First-principles data

Formula; Symmetry; Functional; Energy of the FM state above the lowest magnetic order (collinear or noncollinear) [meV per magnetic atom]
hexagonal VSe; P6₃/mmc; DFT (r2SCAN); 240